Simulation summary

C2 Li2 Mg1 O6 (R-3, No. 148) was studied in DFT-HSE06, where its theoretical band gap equals 6.7 eV. Os1 Sc5 Tl3 (P6_3/mcm, No. 193) was studied in DFT-r2SCAN, where its theoretical band gap equals 0.0 eV. w-boron nitride (P6_3mc, No. 186) ((11-20) biaxial strain, ε = +1.6%) was studied in PBE+D2, where its theoretical band gap equals 5.2 eV. In the lab, unstrained BN (phase not stated) shows a band gap of 6.4 eV (300 K, indirect). Within DFT-HSE06, H1 S1 Sc1 (P-6m2, No. 187) is found to have a theoretical band gap of 1.7 eV.